Computed values

Within r²SCAN, MgGaGeN3 (Cm) is found to have a volume of the unit cell of 279.1 Å³ and a number of atoms in the cell of 24.

BaPb7Si4O16 (Pm) was studied in GGA-PBEsol, where its unit-cell volume equals 426.8 Å³ and its number of atoms in the cell equals 28.

LiInS2 (P-4m2) was studied in LDA, where its unit cell volume equals 85.53 Å³ and its number of atoms in the cell equals 4.

rock-salt PbSe (Fm-3m) was studied in SevenNet-l3i5 (machine-learned potential), where its unit cell volume (Z = 4) equals 240.7 Å³.

RbAg2ReCl8 (P-1) was studied in r²SCAN+rVV10, where its volume of the conventional unit cell equals 301.7 Å³ and its number of atoms in the cell equals 12.

HoSBr (Pmmn) was studied in optB86b-vdW, where its unit cell volume equals 171.2 Å³ and its number of formula units Z equals 2.

Within WC, PdS (P42/mmc) is found to have a unit cell volume (4 atoms) of 74.47 Å³.

Within PBE+D3, LiBa4Ga5Se12 (P-421c) is found to have a volume of the conventional unit cell of 1201 Å³, a number of atoms in the cell of 44 and a volume per atom of 27.30 Å³.